| crystal | space group | case | theory | remark | result | experimental value |
|---|---|---|---|---|---|---|
| BiS | P-3m1 | - | r2SCAN+rVV10 | metallic, and in good metals electrons carry most of the heat | bulk-to-shear modulus ratio 1.96; longitudinal sound velocity vL 2.88 km s⁻¹; shear sound velocity 1.59 km s⁻¹; mean acoustic wave velocity 1.77 km s⁻¹; T_Debye 174 K; κph,min 0.37 W m⁻¹ K⁻¹ | - |
| V2RhIr | P4/mmm | - | r2SCAN meta-GGA | - | DOS at the Fermi level (SOC included) 0.83 per eV per atom; E_coh (SOC) 5.72 eV/atom | - |
| Ti3SiC2 | P63/mmc | - | PBE+D3 | - | polycrystalline shear modulus G 153 GPa; E (polycrystalline average) 365 GPa; aggregate Poisson's ratio 0.195; elastic stiffness constant C11 388 GPa; elastic stiffness constant C12 93.5 GPa; elastic stiffness constant C13 112 GPa | shear modulus = 144 GPa (polycrystal, 298 K, resonant ultrasound spectroscopy), Young's modulus = 320 GPa (312 MAX phase, ceramic, approximate), Poisson's ratio = 0.2 |
| Y8NiGa2 | C2/m | - | r2SCAN meta-GGA | - | magnetic moment per atom 0.00 Bohr magnetons per atom | - |
| CuAgAl2Te4 | I-4 | - | DFT-LDA | - | E_form -0.30 eV/atom | - |
| Gd3Ni7B2 | P6_3/mmc | - | r2SCAN meta-GGA | - | modulus of rigidity 69.9 GPa; Young's modulus E 180 GPa; Poisson ratio (ν) 0.29; calculated density 9.44 g/cc; bulk modulus −V(∂P/∂V) 143 GPa; universal anisotropy index (5G_V/GR + KV/KR − 6) 0.03 | - |
| Tl2MgSiS4 | I-42m | - | DFT (PBEsol) | - | bulk modulus K 35 GPa | - |
| ordered Mo0.75W0.25O3 | Cm | +2.4% biaxial strain parallel to (001) | vdW-DF | - | computed minimum direct energy gap 1.441 eV | - |
| Sc3Zn2Al2 | C2/m | - | r2SCAN meta-GGA | - | average atomic basin volume of scandium from Bader analysis 12.8 Å3; average atomic basin volume of zinc from Bader analysis 21.4 Å3; average atomic basin volume of aluminum from Bader analysis 23.3 Å3 | - |
| KEuPS4 | P21/m | - | r2SCAN+rVV10 | - | μ_Eu 6.83 μB | - |
| NdPtSi | I41md | - | r2SCAN meta-GGA | - | calculated density 9.54 g/cc; E_hull (compound itself excluded from the hull) -59 meV/atom; density of states at the Fermi energy 0.66 per eV per atom | - |
| Ca3NiMnO6 | R-3c | - | GW (G₀W₀@r2SCAN) | - | computed band-gap energy 3.63 eV | - |
| Ba2Y2Ge4O13 | C2/c | - | r2SCAN meta-GGA | - | Ge 4p orbital occupancy per atom 1.0; mean energy of the filled germanium 4p states measured from the valence band edge -3.64 eV; O 2p orbital occupancy per atom 5.1; mean energy of the filled oxygen 2p states measured from the valence band edge -1.91 eV | - |
| SrMnO2I | Cmcm | - | r2SCAN+U | - | bulk modulus K 48 GPa | - |
| Ge3P4 | P-43m | - | HSE06 hybrid DFT | - | electronic part of the relative permittivity (εel) 12.7; n 3.56; birefringence 0.000; normal-incidence reflectivity from ε∞ 0.315; electronic polarizability volume 27.1 Å³ per formula unit | - |
| Heusler Pd2TiSn | Fm-3m | - | r2SCAN meta-GGA | - | pressure coefficient dω/dp of the highest optical phonon 2.6 cm-1/GPa; mode Grüneisen parameter of the highest-frequency phonon 2.37; minimum Grüneisen coefficient of vibrational modes with wavenumbers of at least 50 cm-1 2.37; incompressibility 162 GPa | - |